Simulation summary

We ran r2SCAN on Zr3Co2IrGa3 in P-62m, no. 189 and found that its ε_2^inter(0.5 eV) is 58, its ε_2^inter(0.75 eV) is 19, its ε_2^inter(1 eV) is 16, its ε_2^inter(1.25 eV) is 16, its ε_2^inter(1.5 eV) is 17 and its ε_2^inter(2 eV) is 27.